First-principles data

CuAu6Al (I4/mmm) | r²SCAN | NN Au–Al separation: 2.69 Å | NN Cu–Au separation: 2.69 Å | shortest Au–Au distance: 2.90 Å